formula; space group; method; remark; result
CsBC; P63/mmc; r²SCAN+D3(BJ); -; "volume of the conventional unit cell (Z = 2) 89.92 Å³; volume per atom 14.99 Å³"
PtTeSe; P3m1; PBE+D3(BJ); -; "unit cell volume (Z = 1) 65.07 Å³; volume per atom 21.69 Å³"
Hf-Nb-In compound HfNb2In; P4/mmm; DFT-LDA; -; unit-cell volume (Z = 1) 73.78 Å³
RuSF2; C2/m; r²SCAN+rVV10; -; "volume of the unit cell 480.3 Å³; number of atoms in the cell 32; volume per atom 15.01 Å³"
V-Cu-Ni compound V2Cu3Ni3; Pmmm; PET-OMat-S (machine-learned potential); doubtful: it relaxed to a cell whose proportions differ from the given one's by over 8%; "volume of the unit cell 96.42 Å³; number of formula units Z 1"
SbBO4; I41/amd; hybrid DFT (HSE06); -; "unit cell volume (24 atoms) 213.6 Å³; volume per atom 8.900 Å³"
Rb2ZnSiSe4; I-42m; r²SCAN+rVV10; -; "volume of the unit cell (Z = 2) 435.4 Å³; volume per atom 27.21 Å³"
rhombohedral BiAlO3; -; DFT (PBE); -; "unit-cell volume (hexagonal axes) 343.8 Å³; number of atoms in the cell 30"
Pb5C3 (lead carbide); Pmm2; PET-MAD-S 1.6 (machine-learned potential); -; "cell volume V (8 atoms) 186.3 Å³; volume per atom 23.29 Å³"
La3Ti2N6; I4/mmm; DFT (r2SCAN); -; "conventional cell volume 320.0 Å³; number of atoms in the cell 22"
Gd2YO3ClF2; P-3m1; r²SCAN+rVV10; -; unit cell volume (Z = 2) 279.0 Å³
Ag5AuIn2; I4/mmm; r²SCAN+SOC; -; "volume of the conventional unit cell (16 atoms) 292.7 Å³; volume per atom 18.29 Å³"
Hf-Ti-Al compound HfTiAl; P63/mmc; DFT (PBEsol); -; "volume of the unit cell 107.0 Å³; number of atoms in the cell 6; volume per atom 17.83 Å³"
Co3NiSi8; Pm-3m; DFT-LDA; -; unit cell volume (12 atoms) 148.4 Å³
Ba3CrS5 (barium chromium sulfide); P63/mcm; DFT (r2SCAN); -; "volume of the unit cell 449.3 Å³; number of formula units Z 2; volume per atom 24.96 Å³"
MnPt4Fe5; P4/m; SevenNet-0 (machine-learned potential); -; unit-cell volume (10 atoms) 126.3 Å³